Computed values

## Th2Zn17-type Zn17Sm2
r2SCAN results
formation energy: -0.30 eV per atom

## (0 0 1) RuMn2V3 surface (space group P4/mmm, tetragonal), V termination above Mn, V and Mn
r2SCAN results
work function: 3.33 eV